r2SCAN gives TlMgGaO4 (R3m, no. 160) a ΔHf of -1.9 eV atom⁻¹.
r2SCAN predicts that AgVF6 (P4_2/mcm, no. 132) has a ΔHf of -2.5 eV atom⁻¹.
r2SCAN+rVV10 gives RbBiAuCl6 (C2, no. 5) a ΔHf of -1.2 eV atom⁻¹.
r2SCAN gives In13Bi3 (Amm2) a ΔHf of 0.0 eV atom⁻¹.
SCAN predicts that Ta2Ti2VN5 (P-6m2, no. 187) (remark: doubtful: it includes the strain energy of another functional's geometry) has a ΔHf of -1.4 eV atom⁻¹.
r2SCAN+rVV10 gives La2V5Sb3 (Amm2, no. 38) a ΔHf of -0.6 eV atom⁻¹.
r2SCAN+rVV10 predicts that BiSc3Te2 (I4/mmm, no. 139) has a ΔHf of -1.2 eV atom⁻¹.
r2SCAN+rVV10 gives a chemically disordered alloy of In0.104Ga0.896Se (R3m, no. 160) a ΔHf of -0.7 eV atom⁻¹.
r2SCAN+rVV10 gives Li2Mg3Ti5O3N5F2 (P4/mmm, no. 123) a ΔHf of -2.5 eV atom⁻¹.
r2SCAN gives Mn3GeN (Pm-3m, no. 221) a ΔHf of -0.4 eV atom⁻¹.
PBEsol predicts that AlB4N5 (I-4, no. 82) has a ΔHf of -1.2 eV atom⁻¹.
PET-OMat-S (machine-learned potential) predicts that MgHgZn2Se4 (R3m, no. 160) has a ΔHf of -0.7 eV atom⁻¹.